First-principles data

| compound | space group | theory | result |
|---|---|---|---|
| SiAsS | P-1 | AMSET without the carriers' screening of phonons (r2SCAN's bands fitted to HSE06's, with spin-orbit coupling) | μh (AMSET, 600 K) 16 cm2/V·s; AMSET power factor S²σ at optimal hole doping at 600 K 9.9 μW/(cm K²); AMSET-predicted Seebeck coefficient α at nh = 10¹⁹ cm⁻³ and T = 600 K 429 μV K⁻¹; peak p-type ZT at 600 K with an assumed lattice thermal conductivity 0.44; AMSET-calculated p-type mobility at 600 K along the axis with the second-highest mobility 18 cm2/V·s; Fröhlich scattering rate for holes in the pristine material at 600 K 71.1 per ps |
| monoclinic Sr₄Au₂In₅ | P2/m, No. 10 | DFT (r2SCAN) | interband part of Im ε(ω) at a photon energy of 3 eV 6.8; interband part of Im ε(ω) at a photon energy of 5 eV 4.1 |